Calculated properties

When ordered In$_{0.2}$Al$_{0.8}$ (space group R-3m) is calculated with r2SCAN, the ρ$_{calc}$ is 4.05 g/cm3, the cohesive energy of the solid is 3.32 eV/atom and the Fermi-level density of states is 0.41 per eV per atom.

We ran PBEsol on Ti4V3 (space group R-3m) and found that its ρ$_{calc}$ is 5.48 g/cm3, its energy above the lowest-energy combination of other phases is 113 meV/atom and its Fermi-level density of states is 1.78 per eV per atom.

When Al$_3$Fe$_{14}$Dy$_2$ (space group R-3m) is calculated with r2SCAN, the ρ$_{calc}$ is 7.37 g/cm3.

We ran r2SCAN on Hf$_2$Ag$_2$O$_5$ (space group P-1) (treated as non-magnetic) and found that its ρ$_{calc}$ is 8.06 g/cm3 and its cohesive energy of the solid is 6.10 eV/atom.